HfPt2Ga2 (Pmmn) was studied in r²SCAN, where its electrons per atom (filled shells, Hf 5d) equals 2.9, its band centre from the Fermi level (filled shells, Hf 5d) equals -3.35 eV, its electrons per atom (filled shells, Pt 5d) equals 8.9, its band centre from the Fermi level (filled shells, Pt 5d) equals -4.12 eV, its electrons per atom (filled shells, Ga 4s) equals 1.1 and its band centre from the Fermi level (filled shells, Ga 4s) equals -6.96 eV.

Within r2SCAN+U, CoSb2O6 (P321) is found to have an electrons per atom (filled shells, O 2p) of 5.1 and a band centre from the valence band top (filled shells, O 2p) of -3.58 eV.

NaBaPuCl6 (P-31c) was studied in r2SCAN+U, where its electrons per atom (filled shells, Ba 5p) equals 6.0, its band centre from the valence band top (filled shells, Ba 5p) equals -12.18 eV, its electrons per atom (filled shells, Pu 6d) equals 1.8, its electrons per atom (filled shells, Pu 5f) equals 5.2, its band centre from the valence band top (filled shells, Pu 5f) equals -0.54 eV and its electrons per atom (filled shells, Cl 3p) equals 5.6.

Au5ZnSb (P4/mmm) was studied in r²SCAN, where its electrons per atom (filled shells, Sb 5p) equals 3.5 and its band centre from the Fermi level (filled shells, Sb 5p) equals -3.67 eV.